DFT results

With r2SCAN+rVV10, we obtain for Cu2WS4 (P-42m, No. 111) (for T = 600 K) a frequency below which phonons contribute 50% of κ_L of 43 1/cm and a frequency below which phonons contribute 90% of κ_L of 108 1/cm. With DFT-r2SCAN, we obtain for AgCrZrS4 (Imma, No. 74) (for T = 600 K) a frequency below which phonons contribute 50% of κ_L of 40 1/cm and a frequency below which phonons contribute 90% of κ_L of 161 1/cm. With r2SCAN+rVV10, we obtain for montroydite (HgO) (Pnma, No. 62) (for T = 300 K) a frequency below which phonons contribute 50% of κ_L of 61 1/cm and a frequency below which phonons contribute 90% of κ_L of 219 1/cm. With DFT-r2SCAN, we obtain for Ti2FePtSb2 (I-42d) (at 600 K) a frequency below which phonons contribute 50% of κ_L of 57 1/cm and a frequency below which phonons contribute 90% of κ_L of 144 1/cm. With r2SCAN+rVV10, we obtain for CaAl2Se4 (Cccm, No. 66) (for T = 600 K) a frequency below which phonons contribute 50% of κ_L of 53 1/cm and a frequency below which phonons contribute 90% of κ_L of 200 1/cm. With r2SCAN+U, we obtain for usovite-type Ba2CaCuCr2F14 (for T = 300 K) a frequency below which phonons contribute 50% of κ_L of 42 1/cm and a frequency below which phonons contribute 90% of κ_L of 183 1/cm. Calculations on Ba3Sc2MoO9 (P-3m1, No. 164) (for T = 600 K) with DFT-r2SCAN yield a frequency below which phonons contribute 50% of κ_L of 65 1/cm and a frequency below which phonons contribute 90% of κ_L of 307 1/cm. With DFT-r2SCAN, we obtain for La3Bi5O12 (I-43m, No. 217) (for T = 600 K) a frequency below which phonons contribute 50% of κ_L of 26 1/cm and a frequency below which phonons contribute 90% of κ_L of 77 1/cm. Calculations on InTeI (P21/c) (at 300 K) with r2SCAN+rVV10 yield a frequency below which phonons contribute 50% of κ_L of 22 1/cm and a frequency below which phonons contribute 90% of κ_L of 62 1/cm. Calculations on CrSiAsO (Pmc2_1, No. 26) (for T = 300 K) with DFT-r2SCAN yield a frequency below which phonons contribute 50% of κ_L of 59 1/cm and a frequency below which phonons contribute 90% of κ_L of 174 1/cm. With DFT-r2SCAN, we obtain for AgAlSeS (Cc) (at 300 K) a frequency below which phonons contribute 50% of κ_L of 31 1/cm and a frequency below which phonons contribute 90% of κ_L of 247 1/cm. Calculations on Sc2CF2 (P-3m1, No. 164) (for T = 600 K) with r2SCAN+rVV10 yield a frequency below which phonons contribute 50% of κ_L of 128 1/cm and a frequency below which phonons contribute 90% of κ_L of 321 1/cm. With DFT-r2SCAN, we obtain for SmOCl (P4/nmm) (at 300 K) a frequency below which phonons contribute 50% of κ_L of 83 1/cm and a frequency below which phonons contribute 90% of κ_L of 412 1/cm. With r2SCAN+rVV10, we obtain for Mn2Ga2Se5 (P-3m1) (at 600 K) a frequency below which phonons contribute 50% of κ_L of 44 1/cm and a frequency below which phonons contribute 90% of κ_L of 97 1/cm. Calculations on AuGeAs (C2, No. 5) (for T = 600 K) with DFT-r2SCAN yield a frequency below which phonons contribute 50% of κ_L of 41 1/cm and a frequency below which phonons contribute 90% of κ_L of 82 1/cm. With DFT-r2SCAN, we obtain for AlNbO4 (P2/c, No. 13) (for T = 300 K) a frequency below which phonons contribute 50% of κ_L of 100 1/cm and a frequency below which phonons contribute 90% of κ_L of 333 1/cm. Calculations on MnPt3O6 (Cmmm) (at 600 K) with r2SCAN+U yield a frequency below which phonons contribute 50% of κ_L of 67 1/cm and a frequency below which phonons contribute 90% of κ_L of 191 1/cm. With DFT-r2SCAN, we obtain for LaEr3S6 (P2_1/m, No. 11) (for T = 300 K) a frequency below which phonons contribute 50% of κ_L of 42 1/cm and a frequency below which phonons contribute 90% of κ_L of 102 1/cm. Calculations on Mo2Si4O7(PO4)4 (P-1) (at 300 K) with r2SCAN+U yield a frequency below which phonons contribute 50% of κ_L of 97 1/cm. With DFT-r2SCAN, we obtain for KV5Se8 (Cm, No. 8) (for T = 300 K) a frequency below which phonons contribute 50% of κ_L of 40 1/cm and a frequency below which phonons contribute 90% of κ_L of 101 1/cm. Calculations on La2PdO4 (P4/ncc) (at 300 K) with DFT-r2SCAN yield a frequency below which phonons contribute 50% of κ_L of 47 1/cm and a frequency below which phonons contribute 90% of κ_L of 117 1/cm. Calculations on ordered Ba0.8Sr0.2F2 (I4/m, No. 87) (for T = 300 K) with DFT-r2SCAN yield a frequency below which phonons contribute 50% of κ_L of 43 1/cm and a frequency below which phonons contribute 90% of κ_L of 109 1/cm. With DFT-r2SCAN, we obtain for CoCr2SeS3 (Imm2, No. 44) (for T = 600 K) a frequency below which phonons contribute 50% of κ_L of 55 1/cm and a frequency below which phonons contribute 90% of κ_L of 108 1/cm. With r2SCAN+rVV10, we obtain for Ba4OI6 (P6_3mc, No. 186) (for T = 300 K) a frequency below which phonons contribute 50% of κ_L of 20 1/cm and a frequency below which phonons contribute 90% of κ_L of 79 1/cm. Calculations on Zr3Cu (P4/mmm, No. 123) (for T = 300 K) with DFT-r2SCAN yield a frequency below which phonons contribute 50% of κ_L of 78 1/cm and a frequency below which phonons contribute 90% of κ_L of 157 1/cm. With DFT-r2SCAN, we obtain for Ag2Sc2ZrS6 (P-31m, No. 162) (for T = 300 K) a frequency below which phonons contribute 50% of κ_L of 139 1/cm and a frequency below which phonons contribute 90% of κ_L of 291 1/cm. With r2SCAN+U, we obtain for CaCoP2O7 (P-1, No. 2) (for T = 300 K) a frequency below which phonons contribute 50% of κ_L of 74 1/cm and a frequency below which phonons contribute 90% of κ_L of 302 1/cm. With DFT-r2SCAN, we obtain for CaScS2F (P4/nmm, No. 129) (for T = 600 K) a frequency below which phonons contribute 50% of κ_L of 96 1/cm and a frequency below which phonons contribute 90% of κ_L of 231 1/cm. With r2SCAN+rVV10, we obtain for KCuTe (P63/mmc) (at 300 K) a frequency below which phonons contribute 50% of κ_L of 49 1/cm and a frequency below which phonons contribute 90% of κ_L of 101 1/cm. Calculations on Mn2ZrGe4O12 (P4/nbm, No. 125) (for T = 300 K) with r2SCAN+U yield a frequency below which phonons contribute 50% of κ_L of 57 1/cm and a frequency below which phonons contribute 90% of κ_L of 225 1/cm. Calculations on CdV2(P2O7)2 (P-1, No. 2) (for T = 600 K) with r2SCAN+U yield a frequency below which phonons contribute 50% of κ_L of 121 1/cm and a frequency below which phonons contribute 90% of κ_L of 576 1/cm. With DFT-r2SCAN, we obtain for YCuZnP2 (P3m1, No. 156) (for T = 300 K) a frequency below which phonons contribute 50% of κ_L of 65 1/cm and a frequency below which phonons contribute 90% of κ_L of 115 1/cm.